DFT results

When monoclinic Ba<sub>2</sub>N<sub>3</sub>Nb in C2/c, monoclinic is calculated with r2SCAN, the electron Fröhlich parameter α<sub>e</sub> is 2.08, the polaronic binding energy of a conduction electron is 89 meV, the electron polaron effective mass is 1.3 m_0, the Frohlich coupling strength for holes is 3.01, the polaron binding energy E<sub>p</sub> (holes) is 130 meV and the polaronic hole mass is 3.3 m_0.

We ran r2SCAN on the 99Ru Mössbauer spectrum of Ba3RuN3 in P63/m and found that its Ru Mössbauer shift δ (w.r.t. Ru metal) is 0.42 mm/s, its ruthenium nuclear quadrupole coupling e²Qq is 0.22 mm/s, its zz component of the Ru electric-field-gradient tensor in its principal axis system is 2.78 ×10²¹ V/m² and its (V<sub>xx</sub> − V<sub>yy</sub>)/V<sub>zz</sub> at the Ru site is 0.00.

We ran r2SCAN on tetragonal B<sub>2</sub>Co<sub>5</sub>MgY<sub>2</sub> in P4/mbm, tetragonal and found that its Y 4d partial density of states at the Fermi level per eV per Y atom is 0.44, its Co 3d partial density of states at the Fermi level per eV per Co atom is 0.53 and its B 2p partial density of states at the Fermi level per eV per B atom is 0.21.

When gallium replacing hafnium neighboring gallium replacing hafnium in ordered Hf<sub>0.5</sub>Zr<sub>0.5</sub>O<sub>2</sub> in Pc, monoclinic (ordered alloy structure) is calculated with HSE06 (remark: the host may rearrange around Ga_Hf–Ga_Hf(+1); a lower state of Ga_Hf–Ga_Hf(+1) may be missing; the host may rearrange around Ga_Hf–Ga_Hf(0)), the (0/+1) defect level above the top of the valence band is 0.62 eV and the (0/+1) defect level below the bottom of the conduction band is 4.97 eV.

We ran r2SCAN on orthorhombic As<sub>4</sub>BaNi<sub>2</sub> in Immm, orthorhombic and found that its mean Bader atomic volume of barium is 26.9 Å^3, its mean Bader atomic volume of nickel is 14.8 Å^3 and its mean Bader atomic volume of arsenic is 22.7 Å^3.

When IrIBr6 in C2/m, no. 12 is calculated with r2SCAN+rVV10, the resistivity × MFP, worst axis is 101 ×10⁻¹⁶ Ω m².

When monolayer WSe2 on Pd(110) is calculated with r2SCAN+rVV10, the unrelaxed separation energy per unit area is 1.40 J/m², the interface distance d is 2.30 Å and the contact work function is 4.77 eV.

When the tetragonal IrO<sub>2</sub>(110)/orthorhombic ZnSb(001) interface is calculated with r2SCAN+rVV10, the minimum distance across the interface d<sub>min</sub> is 1.90 Å and the interfacial dipole energy is 1.32 eV.

We ran HSE06 on the (110) face of cubic I<sub>6</sub>PtRb<sub>2</sub> in Fm-3m, cubic (top layer 2 I, then Rb<sub>2</sub>PtI<sub>2</sub>, from the bulk band edges) and found that its surface electron affinity χ is 5.33 eV.

We ran r2SCAN on rhombohedral Ba<sub>2</sub>Ga<sub>6</sub>PtRh in R-3m, rhombohedral and found that its bulk modulus is 78 GPa.

When tetragonal MnP<sub>2</sub>RhSr in I-4m2, tetragonal is calculated with r2SCAN (remark: metallic, and in good metals electrons carry most of the heat), the bulk-to-shear modulus ratio is 1.92, the longitudinal sound velocity v<sub>L</sub> is 4.80 km/s, the transverse wave speed c<sub>T</sub> is 2.66 km/s, the Debye-averaged speed of sound is 2.96 km/s, the Debye temperature is 334 K and the amorphous limit of the lattice thermal conductivity is 0.81 W/m-K.

We ran r2SCAN on the (10-1) face of monoclinic Ag<sub>16</sub>BiIn<sub>15</sub>S<sub>16</sub>Se<sub>16</sub> in C2, monoclinic and found that its surface formation energy is 0.57 J/m².

We ran r2SCAN on monoclinic Co<sub>2</sub>Hf<sub>2</sub>Ni<sub>5</sub> in C2/m, monoclinic and found that its shear elastic modulus is 80 GPa and its E-modulus is 212 GPa.

We ran MACE-MPA-0 (machine-learned potential) on tetragonal O<sub>6</sub>Pb<sub>2</sub>TiZr in P4/mmm, tetragonal and found that its average volume per atom is 13.8 A^3/atom.

When rhombohedral O<sub>3</sub>Sc<sub>2</sub> in R-3c, rhombohedral is calculated with HSE06, the maximum directional lattice thermal conductivity κ<sub>lat</sub> at T = 300 K with the HSE06 hybrid functional is 15.65 W/m-K.

When trigonal C<sub>2</sub>Cr<sub>3</sub>Ge<sub>2</sub>Ti in P3m1, trigonal is calculated with r2SCAN, the reflectance at 450 nm is 50 %, the reflectance at 550 nm is 49 %, the reflectance at 633 nm is 52 % and the reflectance at 650 nm is 53 %.

When the 1L-arsenene/Rh(111) interface is calculated with r2SCAN+rVV10 (remark: the sheet didn't stay whole), the unrelaxed separation energy per unit area is 2.12 J/m², the interface distance d is 2.19 Å, the contact work function is 5.22 eV and the ΔE<sub>vac</sub> on adding the sheet is -0.574 eV.

When rhombohedral BiGd<sub>3</sub>O<sub>6</sub> in R-3, rhombohedral is calculated with r2SCAN, the formation energy per atom is -3.06 eV atom⁻¹.

When a Zn(0001)/anatase-structured TiO<sub>2</sub>(101) stack is calculated with r2SCAN+rVV10 (remark: this method failed a lab check: a work of adhesion's change between two substrates), the work of separation W<sub>sep</sub> is 0.590 J/m², the min(W<sub>sep</sub>, 2γ_metal) is 0.588 J/m² and the contact angle θ is 88.9 degrees.

We ran r2SCAN+rVV10 on orthorhombic Ba<sub>2</sub>BiS<sub>3</sub> in Immm, orthorhombic and found that its calculated fundamental gap including spin–orbit effects is 0.00 eV.

We ran PBEsol on trigonal PbSeTeZn in P3m1, trigonal and found that its average volume per atom is 32.5 A^3/atom.

We ran HSE06 on rhombohedral Br<sub>8</sub>K<sub>3</sub>Na<sub>3</sub>V in R-3m, rhombohedral and found that its size of the largest magnetic moment inside any vanadium atomic sphere is 2.63 μB.

We ran HSE06 on monoclinic HfLi<sub>2</sub>N<sub>6</sub>Zr<sub>3</sub> in Cm, monoclinic (under an applied pressure of 6 GPa) and found that its largest N–ligand distance in the first coordination shell is 2.356 Å and its volume change is -4.009 %.

When the (110) face of cubic ordered Hf<sub>0.5</sub>Ti<sub>0.5</sub>Ru in Fm-3m, cubic (slab: large) is calculated with r2SCAN, the r²SCAN adsorption energy of F is -2.195 eV.

We ran r2SCAN on hexagonal B<sub>2</sub>Ir<sub>3</sub>Y in P6/mmm, hexagonal and found that its phonon cutoff energy is 90 meV.

When rhombohedral LiPmS<sub>2</sub> in R-3m, rhombohedral is calculated with r2SCAN, the conduction-band effective mass parallel to the ab plane is 0.45 m_0 and the electron effective mass along c is 0.52 m_0.

When tetragonal AgCu<sub>3</sub>Pt<sub>8</sub> in P-4m2, tetragonal is calculated with PBEsol, the formation energy per atom is 0.23 eV atom⁻¹.

We ran r2SCAN on rhombohedral Al<sub>2</sub>CN<sub>2</sub>Ti<sub>5</sub> in R-3m, rhombohedral and found that its D(E) averaged from about 0.2 eV below to about 0.2 eV above E<sub>F</sub> is 0.435 states/eV per atom.

We ran r2SCAN on hexagonal PtSn<sub>2</sub>Y<sub>6</sub> in P-62m, hexagonal and found that its bulk modulus is 66 GPa.

We ran r2SCAN on the dilute limit of Mg doping in tetragonal DyGeTi in P4/nmm, tetragonal (remark: it replaces Ti; with a chemical potential of -0.29 eV for the replaced atom) and found that its ΔH<sub>sol</sub> (elemental solute reference) is 0.61 eV.

We ran r2SCAN+rVV10 with HSE06 band edges on cubic Yb(111) deposited on tetragonal Ca<sub>4</sub>P<sub>2</sub>O(001) (remark: this method failed a lab check: a barrier's change between two metals on one substrate) and found that its electron Schottky barrier is 0.121 eV and its hole Schottky barrier is 1.91 eV.

When orthorhombic MgS<sub>4</sub>Ta<sub>2</sub> in Imm2, orthorhombic (under an applied pressure of 8 GPa) is calculated with PBEsol, the average volume per atom is 16.8 A^3/atom.